{"formula": "TiMoRu6", "sg": "P4/mmm", "xc": "DFT (LDA)", "remark": "doubtful: it includes the strain energy of another functional's geometry", "formation energy [eV/atom]": -0.09}
{"formula": "Hf3Zr3CoBi2", "sg": "P-62m", "xc": "DFT (PBEsol)", "formation energy [eV/atom]": -0.42}
{"formula": "ScPt5Sb", "sg": "P4/mmm", "xc": "MS-PBEl", "remark": "doubtful: it includes the strain energy of another functional's geometry", "formation energy [eV/atom]": -0.79}
{"formula": "ThPt2CdBi2", "sg": "I-42d", "xc": "r2SCAN+rVV10", "formation energy [eV/atom]": -0.63}
{"formula": "Ni3Fe2Co", "sg": "Amm2", "xc": "DFT (PBEsol)", "formation energy [eV/atom]": -0.01}
{"formula": "La3AlGe", "sg": "Fmmm", "xc": "DFT (r2SCAN)", "formation energy [eV/atom]": -0.60}
{"formula": "LaYCu6Ga4Rh4O24", "sg": "P23", "xc": "DFT (r2SCAN)", "formation energy [eV/atom]": -1.52}
{"formula": "KCrSnSe4", "sg": "Pm", "xc": "r2SCAN+rVV10", "formation energy [eV/atom]": -0.87}
{"formula": "MgC2", "sg": "P42/mnm", "xc": "r2SCAN+rVV10", "formation energy [eV/atom]": 0.31, "measured": "formation enthalpy = 20 kcal/mol (298 K)"}
{"formula": "Sr2ZnTeO6", "sg": "C2/m", "xc": "r2SCAN+rVV10", "formation energy [eV/atom]": -2.31}
{"formula": "ZrNbTaAu2", "sg": "Cmcm", "xc": "DFT (PBEsol)", "formation energy [eV/atom]": -0.29}
{"formula": "MgCdO2", "sg": "R3m", "xc": "DFT (r2SCAN)", "formation energy [eV/atom]": -1.99}